compound & space group & system & functional & result \\
\hline
Sn$_{2}$Au$_{6}$Sr$_{3}$Si & P$\bar{3}$m1, trigonal & - & r2SCAN & energy above the ground-state hull 105 meV/atom; cohesive energy 3.66 eV atom⁻¹; density of states at the Fermi level 0.35 per eV per atom; bare linear specific-heat coefficient γ$_{b}$ 10.0 mJ/(mol K²); calculated density 9.20 g cm⁻³; DFT+SOC formation energy -0.569 eV atom⁻¹ \\
SnMg$_{2}$Ca$_{8}$ & Immm, orthorhombic & - & r2SCAN & energy above the ground-state hull 94 meV/atom; cohesive energy 2.27 eV atom⁻¹; density of states at the Fermi level 0.66 per eV per atom; bare linear specific-heat coefficient γ$_{b}$ 17.2 mJ/(mol K²); calculated density 2.06 g cm⁻³; DFT+SOC formation energy -0.151 eV atom⁻¹ \\
TaCo2Ga & Fm-3m & -3.6% biaxial strain in the (001) plane & PBEsol+DMFT & Sommerfeld coefficient 22.480 mJ/(mol K²) \\
ScInSn2 & P4/mmm & - & r2SCAN & energy above the ground-state hull 110 meV/atom; cohesive energy 3.50 eV atom⁻¹; density of states at the Fermi level 0.53 per eV per atom; bare linear specific-heat coefficient γ$_{b}$ 5.00 mJ/(mol K²); calculated density 6.72 g cm⁻³; DFT+SOC formation energy -0.259 eV atom⁻¹ \\
AlCoFe & P3m1, trigonal & - & r2SCAN, harmonic & vibrational entropy S$_{vib}$ at 298 K (r2SCAN) 74.1 J/(mol K); highest optical phonon frequency at the Gamma point calculated with r2SCAN without LO/TO splitting 391 1/cm; largest imaginary phonon frequency (r2SCAN, given as negative, 0 if none) 0 1/cm; lowest zone-center optical phonon frequency from r2SCAN (imaginary modes shown as negative) 177 1/cm; average phonon frequency (r2SCAN) 241 1/cm; r2SCAN zero-point vibrational energy 44.8 meV/atom \\
Sr3SeTe2 & P-3m1 & - & PBEsol & molar heat capacity at constant pressure and 300 K 149.28 J/(mol K); entropy at 298.15 K 265.92 J/(mol K); static refractive index n(0) averaged over directions 2.456; signed birefringence (n$_{ε}$ − n$_{ω}$) -0.008 \\
cubic inverse Heusler SnRhMn$_{2}$ & F$\bar{4}$3m, cubic & - & r2SCAN & energy above the ground-state hull 32 meV/atom; cohesive energy 4.11 eV atom⁻¹; density of states at the Fermi level 0.39 per eV per atom; bare linear specific-heat coefficient γ$_{b}$ 3.72 mJ/(mol K²); calculated density 8.73 g cm⁻³; DFT+SOC formation energy -0.313 eV atom⁻¹ \\
Ti6O & Cmmm & - & r2SCAN & energy above the ground-state hull 22 meV/atom; cohesive energy 5.28 eV atom⁻¹; density of states at the Fermi level 0.70 per eV per atom; bare linear specific-heat coefficient γ$_{b}$ 11.62 mJ/(mol K²); calculated density 4.81 g cm⁻³ \\